Calculated properties

## BaB4S7 in Pmn21
r²SCAN results
calculated direct band gap: 3.16 eV

## thallium manganese plutonium oxide Tl4MnPu3O12 in Im-3m
r²SCAN+U results
EFG Vzz (Tl): 2.48 ×10²¹ V/m²
η of the EFG at Tl: 0.13
EFG Vzz (Mn): -0.094 ×10²¹ V/m²
η of the EFG at Mn: 0.00
abs(CQ) for Mn: 0.750 MHz
highest nuclear quadrupole resonance frequency of manganese: 0.225 MHz

## As2Te in P-3m1
r²SCAN+rVV10 results
plasma energy ħω_p: 1.48 eV
rms band velocity at the Fermi level: 6.06 ×10⁵ m/s
bulk resistivity × electron mean free path: 143 ×10⁻¹⁶ Ω m²
minimum plasma frequency: 1.06 eV
plasma frequency along the direction where it is highest: 1.65 eV
ρ × λ (best axis): 119 ×10⁻¹⁶ Ω m²

## Ru-Ag-Cu-Ni compound Ru4Ag2CuNi5 in Cm, ordered, space group Cm, 22% unlike pairs
HSE06 results
remark: doubtful: the run may have ended in a false, metastable or unconverged electronic or spin state
density of states N(E) averaged over approximately EF ± 0.4 eV: 0.373 states/eV per atom
spin polarization around the Fermi energy: -41.05 %

## Ca3(AsO4)2 in C2/m
r²SCAN results
remark: has imaginary modes; without LO-TO splitting
maximum zone-center phonon frequency (no LO-TO splitting): 822 cm⁻¹

## film of In(101) on SrHfO3(001)
r²SCAN+rVV10 results
remark: this method failed a lab check: work of separation
separation work: 0.744 J/m²

## Ca2InCuP2 in P-6m2
PBEsol results
lowest ω_opt(Γ) (< 0 if imaginary): -142.9 cm⁻¹

## Fe2(SO4)3 in R-3
HSE06 results
calculated bandgap: 3.73 eV

## zirconium gallium phosphide Zr2GaP in P21/m
r²SCAN results
density of states at the Fermi level: 0.29 per eV per atom

## CrAsO4 in I41md
r²SCAN+U results
distance to the convex hull: 26 meV/atom
ρ: 5.51 g/cm3

## InP3Sb4 in Cm, cell parameters taken from InB3Sb4
PBEsol results
lowest ω_opt(Γ) (< 0 if imaginary): 44.04 cm⁻¹

## ScNiPt2 in P4/mmm
r²SCAN results
magnetic moment: 0.16 μ_B/atom